According to r2SCAN+rVV10, tetragonal PdSeI [P42/mmc, no. 131] has a volume of the conventional unit cell of 317.5 Å³ and a number of formula units Z of 4. At the DFT-LDA level, 1T-SnS2 shows a volume of the conventional unit cell (Z = 1) of 65.55 Å³. According to DFT (r2SCAN), tetragonal Ca-Mg-Sc compound Ca4Mg5Sc [P4/mmm, no. 123] has a volume of the conventional unit cell (Z = 1) of 295.0 Å³. At the DFT (r2SCAN) level, monoclinic potassium manganese oxide KMn3O6 [C2/m, no. 12] shows a volume of the conventional unit cell (40 atoms) of 471.6 Å³.